According to a calculation of effective masses (r2SCAN on HSE06's structure, without spin-orbit coupling), VMg2N3 in Cmc21 has a splitting between the top two valence bands at the VBM of 0.03 eV.